Computed values

Formula; Space group; Method; Result
SrZnOTe; Pnma; r2SCAN; "quadrupole coupling size (Zn) 23.3 MHz; highest NQR line (Zn) 6.96 MHz; field gradient Vzz (O) 8.12 ×10²¹ V/m²; field gradient's asymmetry (O) 0.39; quadrupole coupling size (O) 5.03 MHz; highest NQR line (O) 1.47 MHz"
intermetallic Ti4VZn; C2/m; r2SCAN; "quadrupole coupling size (Zn) 8.88 MHz; highest NQR line (Zn) 2.42 MHz"
RbNaSr2Br6 (rubidium sodium strontium bromide); R3; r²SCAN+rVV10; "quadrupole coupling size (Na) 0.184 MHz; highest NQR line (Na) 0.092 MHz"
intermetallic Ti2CrCu; P4/mmm; r2SCAN; "quadrupole coupling size (Cr) 10.5 MHz; highest NQR line (Cr) 5.27 MHz; field gradient Vzz (Cu) -2.23 ×10²¹ V/m²; field gradient's asymmetry (Cu) 0.00; quadrupole coupling size (Cu) 11.8 MHz; highest NQR line (Cu) 5.92 MHz"
LiBaEuO3 (lithium barium europium oxide); Cmcm; r2SCAN; "quadrupole coupling size (Ba) 24.7 MHz; highest NQR line (Ba) 12.4 MHz"
BaCr3(BO3)4; R32; r²SCAN+U; "quadrupole coupling size (Cr) 10.8 MHz; highest NQR line (Cr) 5.42 MHz"
Cu2ZnGeSe2S2; Pmn21; r2SCAN; "quadrupole coupling size (Zn) 3.64 MHz; highest NQR line (Zn) 1.08 MHz; field gradient Vzz (Ge) 0.88 ×10²¹ V/m²; field gradient's asymmetry (Ge) 0.81; quadrupole coupling size (Ge) 4.15 MHz; highest NQR line (Ge) 0.654 MHz"
Cs3Rb3NiF8 (cesium rubidium nickel fluoride); R-3m; r²SCAN+U; "quadrupole coupling size (Rb) 29.4 MHz; highest NQR line (Rb) 15.2 MHz; field gradient Vzz (Ni) 0.00 ×10²¹ V/m²"